Computed values

RuB2 (001) (Pmmn)/CdSe (110) (F-43m) stack / r2SCAN+rVV10 / minimum distance across the interface d_min: 2.40 Å / potential step due to the interface dipole: -1.21 eV
YSe (100) (Fm-3m)/CaCd2P2 (10-11) (P-3m1) stack / r2SCAN+rVV10 / minimum distance across the interface d_min: 2.82 Å / potential step due to the interface dipole: -0.132 eV
Fm-3m Pt(100) on I-42d AgAlSe2(110) / r2SCAN+rVV10 / minimum distance across the interface d_min: 2.41 Å / potential step due to the interface dipole: 1.20 eV
P4/mmm FePt(001) on Fd-3m ZnAl2O4(100) / r2SCAN+rVV10 / minimum distance across the interface d_min: 1.84 Å / potential step due to the interface dipole: -2.64 eV
P213 CoSi(110) on R3c BiAlO3(11-20) / r2SCAN+rVV10 / minimum distance across the interface d_min: 1.66 Å
NbAu2 (11-20) (P6/mmm)/ZrOS (110) (P213) stack / r2SCAN+rVV10 / minimum distance across the interface d_min: 2.09 Å / potential step due to the interface dipole: 0.59 eV
Ti5Se4 (110) (I4/m)/BaZnOS (010) (Cmcm) stack / r2SCAN+rVV10 / minimum distance across the interface d_min: 2.55 Å / potential step due to the interface dipole: 0.21 eV
Pb (110) (Fm-3m)/Ag3PO4 (110) (P-43n) stack / r2SCAN+rVV10 / minimum distance across the interface d_min: 2.49 Å / potential step due to the interface dipole: -0.945 eV
NbB2 (11-20) (P6/mmm)/La3TaO7 (110) (Cmcm) stack / r2SCAN+rVV10 / minimum distance across the interface d_min: 1.84 Å / potential step due to the interface dipole: 2.05 eV
Fm-3m TiN(100) on Fm-3m ScN(100) / r2SCAN+rVV10 / minimum distance across the interface d_min: 1.95 Å / potential step due to the interface dipole: -0.286 eV
Ti5Te4 (110) (I4/m)/SrAgP (10-12) (P63/mmc) stack / r2SCAN+rVV10 / minimum distance across the interface d_min: 2.44 Å / potential step due to the interface dipole: 0.44 eV
P4/nmm ThOTe(001) on Fd-3m Si(100) / r2SCAN+rVV10 / minimum distance across the interface d_min: 2.60 Å / potential step due to the interface dipole: -0.23 eV